Calculated properties

According to r2SCAN, Y2NiRh (space group Amm2) has a n(Y 4d) per atom summed over filled states of 2.0, an yttrium 4d band centre (filled states only, Fermi level at zero) of -2.19 eV, a n(Ni 3d) per atom summed over filled states of 8.9, a nickel 3d band centre (filled states only, Fermi level at zero) of -1.73 eV, a n(Rh 4d) per atom summed over filled states of 8.5 and a rhodium 4d band centre (filled states only, Fermi level at zero) of -2.52 eV. According to r2SCAN+rVV10, CdC$_{6}$O$_{4}$Cl$_{2}$·3H$_{2}$O (space group C2/c, monoclinic) has a n(Cd 4d) per atom summed over filled states of 10, a Cd 4d-band center vs. VBM (occupied states) of -7.04 eV, a n(H 1s) per atom summed over filled states of 0.4, a H 1s-band center vs. VBM (occupied states) of -8.38 eV, a n(C 2p) per atom summed over filled states of 2.2 and a C 2p-band center vs. VBM (occupied states) of -5.97 eV. According to r2SCAN, AsP$_{2}$BrO$_{8}$ (space group C2/m, monoclinic) has a n(Br 4p) per atom summed over filled states of 4.5, a Br 4p-band center vs. VBM (occupied states) of -1.15 eV, a n(O 2p) per atom summed over filled states of 4.8 and an O 2p-band center vs. VBM (occupied states) of -4.41 eV. According to r2SCAN, LaAg$_{2}$Sn$_{2}$ (space group C2/m, monoclinic) has a n(La 5d) per atom summed over filled states of 2.2, a lanthanum 5d band centre (filled states only, Fermi level at zero) of -2.23 eV, a n(La 4f) per atom summed over filled states of 0.2, a lanthanum 4f band centre (filled states only, Fermi level at zero) of -1.44 eV, a n(Ag 4d) per atom summed over filled states of 9.8 and a silver 4d band centre (filled states only, Fermi level at zero) of -5.12 eV.